| Compound | Space group | Functional | Result |
|---|---|---|---|
| Hg2PuF8 | I-4 | r2SCAN+U | magnetisation μ0M 0.28 T |
| B4BaCr3O12 | R32 | r2SCAN+U | magnetisation μ0M 0.46 T; Fermi-level spin polarization 100 % |
| LuO4Pu2 | Fd-3m | DFT (r2SCAN) | magnetisation μ0M 1.12 T; Fermi-level spin polarization 100 % |
| CrF9Ti2 | C2 | r2SCAN+U | magnetisation μ0M 0.066 T |
| Ac3Ga2MnO9 | C2/m | r2SCAN+U | magnetisation μ0M 0.25 T |
| CuMg3Sr | Pm-3m | DFT (r2SCAN) | magnetisation μ0M 0.060 T; Fermi-level spin polarization 36 % |
| F6KRb2Ru | C2/m | DFT (r2SCAN) | magnetisation μ0M 0.065 T |
| AgO6PdPt2 | Cmmm | DFT (r2SCAN) | magnetisation μ0M 0.077 T; Fermi-level spin polarization -30 % |
| CoMn3Ta4 | Pmmm | DFT (r2SCAN) | magnetisation μ0M 0.18 T; Fermi-level spin polarization 27 % |
| Co4GaS8 | F-43m | DFT (r2SCAN) | magnetisation μ0M 0.052 T; Fermi-level spin polarization -56 % |
| Al2Ni9Te | P4/mmm | DFT (r2SCAN) | magnetisation μ0M 0.16 T; Fermi-level spin polarization -38 % |
| Ba2MgPuS5 | Cmc21 | r2SCAN+rVV10 | magnetisation μ0M 0.20 T |
| NpO6Sr2Tl2 | C2/m | DFT (r2SCAN) | magnetisation μ0M 0.054 T |
| In3PtY10 | P63/mmc | DFT (r2SCAN) | magnetisation μ0M 0.065 T; Fermi-level spin polarization 1 % |
| YNi3Co4O12 | Im-3 | r2SCAN+U | magnetisation μ0M 0.065 T |
| Ca2O6ScZr | P21/c | DFT (r2SCAN) | magnetisation μ0M 0.091 T; Fermi-level spin polarization -100 % |